At the r2SCAN level, a randomly substituted solid solution of Sc₂Ge₀.₅Si₁.₅O₇ [C2/m, No. 12] shows an average germanium–oxygen nearest-neighbour (NN) separation of 1.74 Å and an average silicon–oxygen nearest-neighbour (NN) separation of 1.63 Å.

According to r²SCAN+rVV10+SOC, Pb_{Ti} (next to 6 N) in Ti₅Al₂CN₂ [R3̄m, No. 166] (substituted fraction x = 1/20) has a mean density of states in a window of roughly ±0.4 eV centred on EF of 0.430 states/eV per atom.

According to HSE06, Ca₄SbI₅ [C2/m, No. 12] has a calculated electronic band gap of 2.17 eV.

At the r²SCAN with HSE06 band edges level, V_{O} in MgCoBO₄ [Pnma, No. 62] (4c (0.05, 0.25, 0.74)) shows a no. of unpaired electrons for defect charge +1 of 1 and a no. of unpaired electrons for defect charge 0 of 0.00.

According to r2SCAN, wurtz-stannite Ag₂CdGeS₄ has a single-axis rms displacement u_rms (Ag, 298 K) of 0.184 Å, a single-axis rms displacement u_rms (Cd, 298 K) of 0.146 Å, a single-axis rms displacement u_rms (Ge, 298 K) of 0.107 Å and a single-axis rms displacement u_rms (S, 298 K) of 0.129 Å.

According to PBEsol+DMFT at 600 K with a fixed double counting, paramagnetic, Ti₂Co₆NiSi₃ [P3̄m1, No. 164] (double counting: fixed, bands: pbesol, kelvin: 600) has an Eg (DMFT, paramagnetic) of 0.0 eV, an effective mass enhancement from dynamical mean-field theory of 1.73, a DMFT electronic specific heat coefficient per formula unit of 85.3 mJ/(mol K²), a largest long-lived local moment of the paramagnet along a single axis from dynamical mean-field theory of 0.40 μB and a largest unscreened (instantaneous) local moment along one axis within DMFT of 1.43 μB.

According to r2SCAN, TaNb₂Sn [Ama2, No. 40] has a (ρλ)_max (worst transport axis) of 12.5 ×10⁻¹⁶ Ω m².

At the r2SCAN level, elemental silicon-III (-1.5% uniaxial deformation along [110]) shows an elastic strain energy of 2.250 meV per atom and a longitudinal stress in uniaxial tension (+) or compression (−) of -2.683 GPa.

At the r²SCAN+rVV10 level, Sc₂SnSe₄ [C2/m, No. 12] shows an elastic stiffness C44 of 25.5 GPa, an elastic stiffness C55 of 26.3 GPa, an elastic stiffness C66 of 28.3 GPa, an elastic stiffness C15 of 3.4 GPa, an elastic stiffness C25 of -2.4 GPa and an elastic stiffness C35 of 0.7 GPa.

At the r2SCAN level, dilute Zr_{Mo} in Mo₂C (molybdenum hemicarbide) [Pbcn, No. 60] (remark: with a chemical potential of -0.08 eV for the replaced atom) shows a solution energy referenced to the solute's elemental chemical potential of -1.01 eV.

At the PBEsol level, ordered Mg₀.₅Zn₀.₅S₀.₅Se₀.₅ [Pmm2, No. 25] (at p = 0.5 GPa) (remark: without LO-TO splitting) shows a highest Γ-point phonon frequency of 348 cm^-1.

According to r2SCAN, Ta₉O₂₁(PO₄) [I4̄, No. 82] has a bulk modulus divided by modulus of rigidity of 2.24, a longitudinal wave velocity of 6.57 km/s, a speed of sound (transverse waves) of 3.48 km/s, a Debye velocity of 3.89 km/s, a Debye temperature TD of 488 K and a minimum phonon thermal conductivity of 1.3 W m⁻¹ K⁻¹.

According to PBEsol, AlBN2 [R3m] has a lowest zone-center optical phonon frequency (negative if imaginary) of 301.0 cm^-1, a lattice thermal conductivity (κxx + κyy + κzz)/3 at room temperature of 31.37 W m⁻¹ K⁻¹, a 300 K lattice thermal conductivity (LTC) transverse to the c axis of 27.20 W m⁻¹ K⁻¹ and a κl,avg (300 K, no isotope scattering) of 31.75 W m⁻¹ K⁻¹.

At the r2SCAN level, KYO₂ [R3̄m, No. 166] (T/K = 300) shows a median vg of heat-carrying phonons along the direction of lowest κ of 2.3 km/s and a median lifetime of phonons carrying heat along the worst-conducting direction of 9.8 ps.

According to r²SCAN+rVV10, EuAl₂Se₄ [Cccm, No. 66] has a single-axis rms displacement u_rms (Eu, 298 K) of 0.115 Å, a single-axis rms displacement u_rms (Al, 298 K) of 0.101 Å and a single-axis rms displacement u_rms (Se, 298 K) of 0.102 Å.

According to r²SCAN with HSE06 band edges, Hᵢ in Pb₃ZrTi₂O₉ [Cm, No. 8] (in the growth regime where the defect forms most readily) has a defect formation energy at mid-gap of 0.63 eV.

At the PBEsol level, the (0 0 1) surface of Ti₂MoGe₆ [C222, No. 21] (20.1 Å thick film) shows a workfunction of 3.98 eV.

According to r2SCAN, o-trizirconium tetranitride (T/K = 300) has a median vg of heat-carrying phonons along the direction of lowest κ of 2.4 km/s and a median lifetime of phonons carrying heat along the worst-conducting direction of 9.8 ps.

According to HSE06, AgNi2Cl6 [P-31m] has a size of the largest magnetic moment inside any nickel atomic sphere of 1.63 μB and a size of the largest magnetic moment inside any silver atomic sphere of 0.27 μB.

According to r2SCAN, BaPdPtSn₂ [P4/nmm, No. 129] has an occupation n_5s per Sn atom of 1.5, a centroid of the occupied Sn 5s PDOS (EF = 0) of -7.45 eV, an occupation n_5p per Sn atom of 2.9 and a centroid of the occupied Sn 5p PDOS (EF = 0) of -2.84 eV.

According to r²SCAN+rVV10, C₄H₁₂Si [Pnma, No. 62] has a calculated min. direct gap of 6.210 eV.

According to Boltzmann equation in the hybrid HSE06, monoclinic divanadium trioxide (remark: without scattering by spins) has a ratio of maximum to minimum directional lattice thermal conductivity at room temperature from the Boltzmann transport equation with HSE06 of 1.12, a HSE06 Boltzmann-transport lattice thermal conductivity κl along the poorest-conducting direction at room temperature of 20.89 W m⁻¹ K⁻¹ and an average lattice thermal conductivity at room temperature (HSE06) of 22.0 W m⁻¹ K⁻¹.

At the PBEsol level, Pb4CdSTe4 [R3m] (+1.2% shear strain between [11-20] and [1-100]) shows a lowest zone-center optical phonon frequency (negative if imaginary) of 32.71 cm^-1.

According to HSE06, TeSeF [P1̄, No. 2] has a calculated electronic band gap of 0.00 eV.